First-principles data

L12 HfAl3
functional: r²SCAN
net magnetic moment: 0.00 μB/formula unit

BiO(NO3) [P-1]
functional: optB86b-vdW
net magnetic moment: 0.00 μB/formula unit

Cr4MnGa [C2/m]
functional: r²SCAN
net magnetic moment: 0.00 μB/formula unit

MoPNSe3 [Pmc21]
functional: r²SCAN+rVV10
net magnetic moment: 0.00 μB/formula unit

HoWC2 [Pnma]
functional: GGA-PBE
remark: 4f moments left out
net magnetic moment: 0.00 μB/formula unit

Sc2TiMnSi2 [P-4m2]
functional: r²SCAN
remark: doubtful
net magnetic moment: 1.41 μB/formula unit

MgMnF6 [R-3]
functional: r²SCAN+U
remark: the magnetic order is undecided
net magnetic moment: 3.00 μB/formula unit

VCo4Ga3 [I4/mmm]
functional: r²SCAN
remark: the magnetic order is undecided
net magnetic moment: 0.00 μB/formula unit

Co4Pd6Pt4Be [I4/mmm]
functional: r²SCAN
net magnetic moment: 9.93 μB/formula unit

CuZn3O4 [P3m1]
functional: BLYP
net magnetic moment: 0.19 μB/formula unit

GaAlW3O12 [P213]
functional: r²SCAN
net magnetic moment: 0.00 μB/formula unit

KTaN2 [I-42d]
functional: r²SCAN+rVV10
net magnetic moment: 0.00 μB/formula unit